First-principles data

Calculations on amorphous Ta0.85Ti0.15O2.43 with r²SCAN+rVV10 (remark: a learned potential made the glass) yield a material density of 7.070 g/cm³, a Young's modulus (Y) of 91.051 GPa, an average cation CN of 5.609, a mean bond length of 1.945 Å and a formation energy of -3.050 eV per atom. Calculations on chalcopyrite copper gallium sulfide with r²SCAN+rVV10 yield a D_calc of 4.46 g/cm³, a signed distance to the hull of all other phases (positive above) of -69 meV atom⁻¹ and a cohesion energy of 4.03 eV per atom. In experiments on CuGaS2 (I-42d), the density is 4.2 g/cm³ (gallite). Calculations on ScTe4 [P4/mcc] with r²SCAN+rVV10 yield a D_calc of 5.91 g/cm³, a signed distance to the hull of all other phases (positive above) of 67 meV atom⁻¹, a cohesion energy of 3.50 eV per atom and a total DOS at the Fermi energy of 0.36 per eV per atom. Calculations on amorphous Ta68B32 with r2SCAN meta-GGA (remark: a learned potential made the glass) yield a material density of 14.5 g/cm³.